C11H13NO3S (space group P-1, no. 2) was studied in r2SCAN+rVV10, where its average volume per atom equals 8.8 Å³/atom. Within MACE-MPA-0 (machine-learned potential), Rb2AsPS4 (space group P1) is found to have an average volume per atom of 32.6 Å³/atom. Within r2SCAN+rVV10, Ag3TaSe2S2 (space group Cmm2, no. 35) is found to have an electron effective mass along the b axis of 0.58 m_e, an electron effective mass along c of 0.80 m_e and a me*[100] of 0.81 m_e. La2PdAl3 (space group R-3m, no. 166) was studied in r²SCAN, where its density of electronic states at εF equals 0.52 per eV per atom. Within Boltzmann equation in PET-MAD, on a structure that the potential relaxed and DFT didn't, Pt2TiO6 (space group P-31m, no. 162) (temperature: 300) is found to have an off-diagonal fraction κOD/κL at room temperature (phonon Boltzmann transport, MLFF) of 1.00 %, a four-phonon scattering rate normalized to the total rate for heat-carrying phonons at room temperature (BTE with MLP force constants) of 3.0 %, a phonon mean free path at which the normalized cumulative κL reaches 0.5 (BTE with an MLFF, T = 300 K) of 81.3 nm, a lattice thermal conductivity along the a axis at room temperature from the Boltzmann transport equation with a machine learning interatomic potential of 35.17 W/(m·K), a lattice thermal conductivity κb at room temperature from BTE calculations with an ML potential of 35.17 W/(m·K) and a c-axis lattice thermal conductivity at room temperature from the Boltzmann transport equation with a machine-learned potential of 20.93 W/(m·K). Within r2SCAN+rVV10, K2NaRhCl6 (space group P-3m1, no. 164) is found to have a principal EFG component Vzz at the K site of 0.61 ×10²¹ V/m², an asymmetry parameter η of the K EFG tensor of 0.00, a K quadrupolar coupling constant CQ (absolute value) of 0.890 MHz, a highest nuclear quadrupole resonance frequency of potassium of 0.445 MHz, a principal EFG component Vzz at the Na site of -0.52 ×10²¹ V/m² and an asymmetry parameter η of the Na EFG tensor of 0.00. Within r²SCAN, Rb5YbO4 (space group Pmmn, no. 59) is found to have an average volume per atom of 24.6 Å³/atom. SrCaCu2O4 (space group I4/mmm, no. 139) was studied in HSE06, where its computed direct gap Eg^dir equals 2.89 eV. Sc4CoZn3 (space group Im-3m) was studied in r²SCAN, where its net magnetization equals 0.00 Bohr magnetons per atom. Within r²SCAN, InSnF5 (space group Immm, no. 71) (ε_biax = +1.5% in the (001) plane, all other strains zero) is found to have a lowest optical phonon frequency at Γ (imaginary shown as negative) of 15.39 1/cm, a ⟨ε∞⟩ of 2.525 and a direction-averaged n(0) of 1.589. Within r²SCAN, N_O–Si_Al in rhombohedral lanthanum aluminate is found to have a metastable (4+/3+) charge transition level above the VBM of 0.49 eV, a metastable (3+/2+) charge transition level above the VBM of 0.09 eV and a metastable (2+/1+) charge transition level above the VBM of 0.43 eV. Within r2SCAN+rVV10, C10H11N3O3 (space group Cc, no. 9) is found to have an average volume per atom of 8.8 Å³/atom. Within r²SCAN, Ba2SrO3 (space group P-3m1, no. 164) is found to have an energy above the hull (EAH) of 21 meV per atom, an E_coh per atom of 5.21 eV/atom and a theoretical density of 5.72 g cm⁻³. Sr2Ca6P (space group Fm-3m) was studied in r²SCAN, where its intraband plasma frequency equals 1.92 eV, its vF,rms equals 2.84 ×10⁵ m/s, its bulk resistivity × electron mean free path equals 44.1 ×10⁻¹⁶ Ω m² and its current spin polarisation P equals -78 %. V4W4Mo5 (space group C2/m, no. 12) was studied in r²SCAN, where its CIELAB lightness L* equals 80, its CIE 1976 a* coordinate equals 1, its color parameter b* equals 1 and its chroma C* equals 2. SrRhAuGa2 (space group P4/nmm, no. 129) was studied in r²SCAN, where its ⟨q_Bader⟩(Sr) equals 1.43 e, its ⟨q_Bader⟩(Rh) equals -0.81 e, its ⟨q_Bader⟩(Au) equals -1.23 e and its ⟨q_Bader⟩(Ga) equals 0.31 e. Within r²SCAN, Na3RuO4 (space group C2/m, no. 12) (calculated at 600 K) is found to have a frequency at 50% cumulative lattice thermal conductivity for 100 nm grains of 71 1/cm and a frequency at 90% cumulative lattice thermal conductivity for 100 nm grains of 313 1/cm. Cs5CuO2Se (space group P4/mmm, no. 123) was studied in r2SCAN+rVV10, where its bulk modulus divided by modulus of rigidity equals 2.80, its longitudinal speed of sound equals 2.80 km/s, its shear sound velocity equals 1.38 km/s, its mean sound velocity vm equals 1.55 km/s, its θD equals 140 K and its amorphous limit of the lattice thermal conductivity equals 0.29 W/(m·K). Within r2SCAN with HSE06 band edges, Hf_i in HfZr3O8 (space group I-42m, no. 121) (optimal growth conditions for forming the defect) (remark: further charges may be stable) is found to have an E_f(q = +4, EF = E_VBM) of -12.17 eV, an E_f(q = +3, EF = E_VBM) of -8.31 eV and an E_f(q = +2, EF = E_VBM) of -4.36 eV. Within r2SCAN+rVV10, MnTeSe (space group P3m1) is found to have a DOS at EF with SOC of 0.35 per eV per atom. Mo3Cr (space group Cmmm, no. 65) was studied in r²SCAN, where its average volume per atom equals 15.0 Å³/atom. Within r2SCAN + spin-orbit coupling, YGaTe3 (space group Ama2, no. 40) (remark: The undoped crystal's own electrons and holes change the coefficient by 10 μV/K or more up to 10¹⁸ per cm³ at 600 K and up to 10¹⁹ at 900 K, and the second set's often at heavier doping and lower temperature too. Those values hang on the gap, and on giving electrons and holes the same relaxation time. r2SCAN usually makes a gap too narrow. HSE06 gives these bands a gap of 0.84 eV) is found to have a Sc (undoped, 300 K) of -161 μV K⁻¹, a Sc (undoped, 600 K) of -125 μV K⁻¹ and a Sc (undoped, 900 K) of -155 μV K⁻¹. CB electrons in MgTiN2 (space group R-3m, no. 166) was studied in HSE06 + spin-orbit coupling, where its thermopower at room temperature for a doping level of 1e+18 cm⁻³ equals -516 μV K⁻¹, its thermopower at room temperature for a doping level of 1e+19 cm⁻³ equals -320 μV K⁻¹, its thermopower at room temperature for a doping level of 1e+20 cm⁻³ equals -141 μV K⁻¹ and its thermopower at room temperature for a doping level of 1e+21 cm⁻³ equals -38 μV K⁻¹. Within r2SCAN+U, perovskite scandium chromite is found to have a centroid of the Sc-projected phonon DOS of 261 1/cm, a centroid of the Cr-projected phonon DOS of 332 1/cm and a centroid of the O-projected phonon DOS of 460 1/cm.